Computed values

DFT (r2SCAN) predicts that the (0 0 1) surface of GaCu3 [#59] has an E_ads(F) from r2SCAN of -0.354 eV.
DFT (r2SCAN) predicts that ZrTiAl [P63/mmc] has an E_ads(F) from r2SCAN of -2.866 eV.